First-principles data

With optB88-vdW, we obtain for VMnIrRh intermetallic [#47] (remark: doubtful) a DOS within ~0.2 eV of E_F of 0.838 states/eV per atom, an average band velocity magnitude at E_F of 4.243 10⁵ m/s, a spin polarization near the Fermi level of -31.51 % and a largest single-site spin moment (m_max) of 2.224 μB.

With r2SCAN+D3(BJ)-ATM, we obtain for V2Sn [Cmcm] (on the lattice of V2Al) a DOS within ~0.2 eV of E_F of 0.546 states/eV per atom.